Simulation summary

When H4NF [P63mc] is calculated with PET-OMAD-S (machine-learned potential), the cell volume V (12 atoms) is 119.6 Å³ and the volume per atom is 9.964 Å³.
We ran DFT-PBE on tetragonal W<sub>2</sub>HfCN<sub>2</sub> [I4/mmm] and found that its cell volume V is 131.7 Å³ and its number of formula units Z is 2.
We ran DFT-PBE on double perovskite Sr<sub>2</sub>YBiO<sub>6</sub> and found that its cell volume V is 304.8 Å³ and its number of atoms in the cell is 20.
When trigonal Cu<sub>2</sub>S<sub>3</sub> [P-3m1] is calculated with DFT (r2SCAN), the cell volume V (10 atoms) is 163.5 Å³ and the volume per atom is 16.35 Å³.
When LuMnO3 [P63cm] is calculated with LAK, the cell volume V is 369.3 Å³, the number of formula units Z is 6 and the volume per atom is 12.31 Å³.
We ran optB88-vdW on monoclinic InAlGaP<sub>3</sub> [Cc] and found that its cell volume V (24 atoms) is 545.0 Å³.
We ran DFT (r2SCAN) on monoclinic VPO<sub>5</sub> [C2/c] and found that its cell volume V (Z = 4) is 313.0 Å³.
When BaYAlO4 [I4mm] is calculated with hybrid DFT (HSE06), the cell volume V (14 atoms) is 184.8 Å³ and the volume per atom is 13.20 Å³.
We ran CHGNet 0.3.0 (machine-learned potential) on rhombohedral Pd<sub>3</sub>TeO<sub>6</sub> [R3] (remark: doubtful: it relaxed to a cell whose proportions differ from the given one's by over 8%) and found that its cell volume V (hexagonal axes, 30 atoms) is 376.8 Å³ and its volume per atom is 12.56 Å³.
We ran r2SCAN+rVV10 on cubic CaCu<sub>3</sub>Ge<sub>4</sub>O<sub>12</sub> [Im-3] and found that its cell volume V is 373.4 Å³ and its number of formula units Z is 2.
We ran DFT-PBEsol on V8Au [I4/mmm] and found that its cell volume V (18 atoms) is 240.5 Å³ and its volume per atom is 13.36 Å³.
We ran DFT-PBEsol on orthorhombic Cd<sub>4</sub>S<sub>3</sub>Se [Pmmm] and found that its cell volume V is 163.2 Å³ and its number of atoms in the cell is 8.
When cubic Y<sub>3</sub>ScCu<sub>4</sub> [Im-3m] is calculated with DFT (LDA), the cell volume V is 296.7 Å³ and the number of formula units Z is 2.
We ran DFT (r2SCAN) on hexagonal CrSi<sub>2</sub> [P6<sub>4</sub>22] and found that its cell volume V is 104.3 Å³, its number of formula units Z is 3 and its volume per atom is 11.59 Å³.
We ran PET-MAD-S 1.6+D3(BJ) (machine-learned potential) on orthorhombic AlB<sub>3</sub>N<sub>4</sub> [Imm2] and found that its cell volume V (Z = 2) is 162.4 Å³.
When monoclinic Cr<sub>4</sub>Sb<sub>2</sub>P<sub>3</sub> [C2/m] is calculated with r2SCAN+rVV10, the cell volume V (Z = 4) is 626.8 Å³ and the volume per atom is 17.41 Å³.
When trigonal Hg<sub>2</sub>Mg<sub>4</sub>SeTe<sub>5</sub> [P3m1] is calculated with DFT (r2SCAN), the cell volume V is 399.5 Å³ and the number of atoms in the cell is 12.
When tetragonal KBSiS<sub>4</sub> [I-4] is calculated with PET-OMAD-S (machine-learned potential), the cell volume V (14 atoms) is 308.1 Å³ and the volume per atom is 22.01 Å³.
When Al4SiC2 [P21/c] is calculated with DFT (r2SCAN), the cell volume V (56 atoms) is 737.5 Å³.
When Sn2CGe [R3m] is calculated with PET-OMat-S (machine-learned potential), the cell volume V (hexagonal axes, 12 atoms) is 273.8 Å³.
When wurtzite SiGe [P63mc] is calculated with SevenNet-l3i5 (machine-learned potential), the cell volume V is 87.68 Å³ and the number of formula units Z is 2.
We ran DFT (r2SCAN) on Ta3Cr3SiP2 [P-62m] and found that its cell volume V is 120.1 Å³ and its number of atoms in the cell is 9.
When rhombohedral Rb<sub>2</sub>Li<sub>2</sub>SrP<sub>2</sub> [R-3m] is calculated with MACE-MPA-0 (machine-learned potential), the cell volume V (hexagonal axes, Z = 3) is 682.5 Å³.
When GeSSe [I212121] is calculated with DFT (r2SCAN), the cell volume V (12 atoms) is 315.0 Å³ and the volume per atom is 26.25 Å³.